Calculated properties

Compound & Symmetry & Theory & Splitting of the top two valence bands [eV] \\
\hline
monoclinic GaI$_4$K & P2$_1$/c & r2SCAN+rVV10 & 0.03 \\
monoclinic C$_{26}$H$_{30}$N$_4$O$_9$ & C2 & r2SCAN+rVV10 & 0.01 \\
tetragonal BeSiTe$_4$Tl$_2$ & I$\bar{4}$2m & r2SCAN+rVV10 & 0.18 \\
trigonal AlGaN$_2$ & P3m1 & r2SCAN & 0.00 \\
glaserite-type LuO$_8$Rb$_3$V$_2$ & - & r2SCAN & 0.00 \\
tetragonal BrK$_3$O & P4/mbm & r2SCAN+rVV10 & 0.00 \\
orthorhombic ClF$_3$Rb$_4$ & Cmmm & r2SCAN+rVV10 & 0.09 \\
triclinic C$_{10}$H$_{16}$N$_4$O$_8$P$_2$ & P$\bar{1}$ & r2SCAN+rVV10 & 0.39 \\